Computed values

crystal; symmetry; method; result
BaPd3Te2; C2/m; r2SCAN; resistivity times mean free path along worst axis 55.0 ×10⁻¹⁶ Ω m²
Al2 Ga5 La5; C2/m; r2SCAN; resistivity times mean free path along worst axis 38.1 ×10⁻¹⁶ Ω m²
Fe1 Ni3; P4/mmm; r2SCAN; "resistivity times mean free path along worst axis 9.13 ×10⁻¹⁶ Ω m²; spin polarisation of current 44 %"
Ti5Cu; P-62m; r2SCAN; "resistivity times mean free path along worst axis 21.6 ×10⁻¹⁶ Ω m²; spin polarisation of current -36 %"